compound	space group	case	method	tensile surface stress averaged over directions [N/m]
tetragonal Ce2NiGa10(001) slab	I4/mmm	outermost layer half a plane of Ga, subsurface Ga and Ce	r2SCAN	2.0
Sr5CaTe6	C2/m	(131) surface, ending in Sr5CaTe6 over Sr5CaTe6	r2SCAN+rVV10	0.6
orthorhombic ZrRhGe(001) slab	Pnma	outermost layer Rh, subsurface Ge	r2SCAN	2.3
Cu3AsSe4	I-42m	(001) surface, ending in half a plane of Cu over 2 Se	r2SCAN	0.2
triclinic K2Mo2O7 (potassium dimolybdate)	P-1	(100) surface, outermost layer O, subsurface O	r2SCAN	0.3
YZn3	Pnma	(100) surface, ending in Zn over Zn	r2SCAN	0.0
monoclinic Sr3Pt4Si2(001) slab	C2/m	outermost layer Pt, subsurface SrSi	r2SCAN	-0.1
L12 TiPd3(100) slab	-	outermost layer half a plane of Pd, subsurface TiPd	r2SCAN	2.0